Computed values

## WHg7As8P8 [P1]
r2SCAN+rVV10 results
cell volume V (Z = 1): 565.0 Å³